Simulation summary

| Crystal | Method | Result |
|---|---|---|
| cubic RuAl(110) on tetragonal AlInP₂(112) [zincblende (110)] | r2SCAN+rVV10 | closest atomic contact across the interface 2.28 Å; interface dipole potential 0.25 eV |
| trigonal SiO₂(101̄0) on hexagonal CuAlO₂(112̄0) | r2SCAN+rVV10 | closest atomic contact across the interface 1.69 Å |
| Fd-3m HfMo2(100) on Cmc21 SrBi2Ta2O9(100) | r2SCAN+rVV10 | closest atomic contact across the interface 1.98 Å; interface dipole potential -1.97 eV |
| rhombohedral Ge₄As₂Te₇(0001) on rhombohedral Ba₂NF(0001) | r2SCAN+rVV10 | closest atomic contact across the interface 3.25 Å |